Simulation summary

Q: What does HISS give for a (1 1 0) slab of Cs2RuCl6 (cesium hexachlororuthenate) in No. 225 (3.6 Å film)?
A: The magnetization M is 0.22 μB/atom.

Q: What does r2SCAN+rVV10 give for Cu3TaTe3Se in No. 160?
A: The magnetization M is 0.00 μB/atom.

Q: What does HISS give for FeTaO4 (iron orthotantalate) in No. 22?
A: The magnetization M is 0.00 μB/atom.

Q: What does r2SCAN+rVV10 give for IrSbAs in No. 14?
A: The magnetization M is 0.00 μB/atom.

Task: estimate the DFT-HSE06 result for CuCdAlTe3 in No. 20.
Answer: magnetization M 0.00 μB/atom

Task: estimate the DFT-HSE06 result for URhIn in No. 189 (+1% biaxial strain in the (0001) plane).
Answer: magnetization M 0.79 μB/atom

Task: estimate the r2SCAN+rVV10 result for Ca4BiBr5 in No. 12.
Answer: magnetization M 0.00 μB/atom

Task: estimate the DFT-r2SCAN result for Th3Sb4 in I-43d.
Answer: magnetization M 0.00 μB/atom

Task: estimate the DFT-PBE result for GdCd4O(BO3)3 in No. 8.
Answer: magnetization M 0.39 μB/atom

Task: estimate the DFT-r2SCAN result for MnCu in No. 123.
Answer: magnetization M 0.00 μB/atom

Task: estimate the r2SCAN+U result for SrLa3Ni2O8 in No. 38.
Answer: magnetization M 0.21 μB/atom

Task: estimate the DFT-r2SCAN result for Cr4RuPt in No. 216.
Answer: magnetization M 0.00 μB/atom

Task: estimate the r2SCAN+rVV10 result for SnS in R3.
Answer: magnetization M 0.00 μB/atom

Task: estimate the r2SCAN+U+rVV10 result for LiV3I8 in R-3m.
Answer: magnetization M 0.67 μB/atom

Q: What does vdW-DF-C09 give for Na4IrO4 in C2/m?
A: The magnetization M is 0.33 μB/atom.

Task: estimate the r2SCAN+rVV10 result for CrNb2Se4 in No. 12.
Answer: magnetization M 0.00 μB/atom